## WMoNi4 (space group Pmmm, orthorhombic)
r²SCAN results
Fermi-level density of states: 0.63 per eV per atom

## La3AuGa2 (space group P4/mmm, tetragonal)
r²SCAN results
Fermi-level density of states: 0.96 per eV per atom

## Hf2IrAl3 (space group P63/mmc, hexagonal)
r²SCAN results
Fermi-level density of states: 0.54 per eV per atom

## CuPtS2 (space group Pmna, orthorhombic)
r²SCAN results
Fermi-level density of states: 0.30 per eV per atom

## Rh5Ga4Al (space group P4/mmm, tetragonal)
r²SCAN results
Fermi-level density of states: 0.27 per eV per atom

## FeRh6Pt (space group P-6m2, hexagonal)
r²SCAN results
Fermi-level density of states: 1.09 per eV per atom

## Rh2FeSi (space group Cmcm)
r²SCAN results
Fermi-level density of states: 0.45 per eV per atom

## BaIrAs (space group P213, cubic)
r2SCAN+rVV10 results
Fermi-level density of states: 0.26 per eV per atom

## Zr3Rh4 (space group R-3, rhombohedral)
r²SCAN results
Fermi-level density of states: 0.61 per eV per atom

## CaLa2Ni3Pt6 (space group R-3m, rhombohedral)
r²SCAN results
Fermi-level density of states: 0.50 per eV per atom

## U2Fe3Si5 (space group Ibam, orthorhombic)
r²SCAN results
Fermi-level density of states: 0.58 per eV per atom

## CaCr4O8 (space group R-3m, rhombohedral)
r2SCAN+U results
Fermi-level density of states: 0.32 per eV per atom